Computed values

We ran LDA on VZrHfTe6 in R3 and found that its magnetic moment is 0.16 μB per atom.

We ran r2SCANh on anatase TiO2 in I41/amd and found that its high-frequency relative permittivity is 5.55, its lowest optical phonon frequency at Γ is 142 cm-1 and its maximum zone-center phonon frequency with LO-TO splitting is 882 cm-1. When it is measured, the electronic permittivity is 6.25 (anatase, at 600 nm).

We ran r2SCAN with HSE06 band edges on the point defect Li(Mg) in Mg4Bi2O9 in P-3c1 (site 4d at 1/3 2/3 0.31) and found that its no-phonon line energy for electron trapping by the defect in charge state 0 is 1.76 eV, its Franck–Condon shift for electron capture at charge 0 is 0.86 eV, its mean phonon energy E_ph for capture of an electron by the 0 charge state is 52 meV, its Huang–Rhys factor (lower bound) for electron capture in the 0 charge state is 16.5, its configuration-coordinate crossing-point barrier for electron capture by the 0 charge state is 0.24 eV and its E_em (radiative e⁻ capture, initial charge 0) is 0.90 eV.

When Sn7CuZr10 in P-31m is calculated with r2SCAN, the zirconium 4d density of states at the Fermi energy per eV per zirconium atom is 0.84, the copper 3d density of states at the Fermi energy per eV per copper atom is 0.14, the tin 5s density of states at the Fermi energy per eV per tin atom is 0.008 and the tin 5p density of states at the Fermi energy per eV per tin atom is 0.12.

We ran r2SCAN on TiScSi2 in Amm2 and found that its C44 is 67.5 GPa, its C55 is 56.9 GPa and its C66 is 140 GPa.

We ran r2SCAN+U on Co3ZnF8 in C222 (at 300 K) and found that its median heat-carrier MFP is 20 nm, its median velocity of the phonons responsible for heat conduction is 2.2 km s⁻¹ and its median τ_ph (heat carriers) is 8.7 ps.

We ran r2SCAN on RhMgSi in P4/nmm and found that its ⟨q_Bader⟩(Mg) is 1.59 e, its ⟨q_Bader⟩(Rh) is -1.23 e and its ⟨q_Bader⟩(Si) is -0.36 e.

We ran r2SCAN on indium titanate (In2TiO5) in Pnma and found that its specific heat capacity at room temperature is 0.439 kJ/(kg K).

When the 119Sn Mössbauer spectrum of MgNi2Sn in P63/mmc is calculated with r2SCAN, the isomer shift at Sn nuclei (CaSnO3 or SnO2 standard) is 1.68 mm/s, the electric quadrupole splitting at the tin nucleus is -1.98 mm/s, the EFG tensor eigenvalue V_zz for Sn is 23.9 ×10²¹ V/m² and the asymmetry parameter η of the Sn EFG tensor is 0.00.

We ran r2SCAN on Ru2Tm2O7 in Fd-3m (at 600 K) and found that its median heat-carrier MFP is 33 nm, its median velocity of the phonons responsible for heat conduction is 3.1 km s⁻¹ and its median τ_ph (heat carriers) is 9.1 ps.

When the (0001) surface plane of Al4CoIr2 in R-3m (6.6 Å film) is calculated with HSE06 (remark: doubtful: it includes the strain energy of another functional's geometry), the surface energy per unit area is 1.67 J/m2.

We ran LDA on Ti3V2N4 in C2/m and found that its DOS near E_F (about ±0.2 eV) is 0.300 states/eV per atom.